{"compound": "Nb4W8TaMo", "space_group": "Amm2", "method": "PET-OMat-S (machine-learned potential)", "volume of the conventional unit cell [Å³]": 470.4, "number of formula units Z": 2}
{"compound": "HBr₂", "space_group": "P-1, triclinic", "method": "HSE06+D3", "volume of the conventional unit cell (6 atoms) [Å³]": 154.3}
{"compound": "LaRhSn", "space_group": "P-62m", "method": "PET-OMat-S (machine-learned potential)", "volume of the conventional unit cell [Å³]": 209.8, "number of formula units Z": 3}
{"compound": "Ce₂GeCl₂", "space_group": "P-3m1, trigonal", "method": "r2SCAN+rVV10", "volume of the conventional unit cell (Z = 1) [Å³]": 143.5}
{"compound": "TiZrGe", "space_group": "P4/nmm, tetragonal", "method": "PET-MAD-S 1.6 (machine-learned potential)", "volume of the conventional unit cell (Z = 2) [Å³]": 111.5}
{"compound": "B19 VPt", "method": "r²SCAN", "volume of the conventional unit cell (Z = 2) [Å³]": 56.05, "volume per atom [Å³]": 14.01}
{"compound": "V4Si2O11", "space_group": "P-1", "method": "r2SCAN+U", "volume of the conventional unit cell (17 atoms) [Å³]": 175.4, "volume per atom [Å³]": 10.32}
{"compound": "Cs2NaErCl6", "space_group": "Fm-3m", "method": "r2SCAN+rVV10", "volume of the conventional unit cell [Å³]": 1186, "number of atoms in the cell": 40}